{"compound": "SrLaAuO3", "space_group": "Cmcm, no. 63", "system": "holes", "method": "HSE06 + spin-orbit coupling", "Seebeck coefficient at 600 K (doping 1e+18 per cm³) [μV/K]": 746, "Seebeck coefficient at 600 K (doping 1e+19 per cm³) [μV/K]": 548, "Seebeck coefficient at 600 K (doping 1e+20 per cm³) [μV/K]": 351, "Seebeck coefficient at 600 K (doping 1e+21 per cm³) [μV/K]": 163}
{"compound": "antiferrodistortive STO", "system": "Ti-on-Sr antisite, Δμ at the growth limit of lowest defect ΔHf", "method": "r2SCAN with HSE06 band edges", "remark": "further charges may be stable; By its imaginary polar vibration the perfect crystal would distort at 0 K, and these numbers are for the undistorted form", "formation energy with Fermi level at valence band top (charge +2) [eV]": -4.47, "formation energy with Fermi level at valence band top (charge +1) [eV]": -1.73}